First-principles data

## NaNiTl2F6 (space group No. 139), constrained to the NaPdTl2F6 lattice
DFT (PBEsol) results
calculated E_gap: 0.32 eV

## K2Mg2SbAs (space group No. 99)
HSE06 hybrid DFT results
calculated E_gap: 1.77 eV

## Mg2In2Te5 (space group No. 164)
r2SCAN+rVV10 results
calculated E_gap: 0.85 eV

## TiMn (space group No. 129)
BEEF-vdW results
remark: doubtful: it relaxed to a cell whose proportions differ from the given one's by over 8%
calculated E_gap: 0.00 eV

## MgPd5AlGa (space group No. 107)
DFT-LDA results
calculated E_gap: 0.00 eV

## Yb5Ru2O12 (space group No. 12)
HSE06 hybrid DFT results
calculated E_gap: 1.80 eV

## 1T-HfSe2 (space group P-3m1)
r2SCAN+rVV10 results
calculated E_gap: 0.81 eV
experimental value: band gap = 1.1 eV

## Ni3Sn7 (space group No. 229)
r2SCAN meta-GGA results
calculated E_gap: 0.00 eV

## NaMoSi2O6 (space group C2/c)
HSE06 hybrid DFT results
calculated E_gap: 3.76 eV

## LiAgGa2S4 (space group No. 31)
r2SCAN meta-GGA results
calculated E_gap: 2.04 eV

## MgMn2Al5 (space group No. 139)
PBEsol+DMFT results
calculated E_gap: 0.00 eV

## SbCl4F (space group I-4)
r2SCAN+rVV10 results
calculated E_gap: 1.90 eV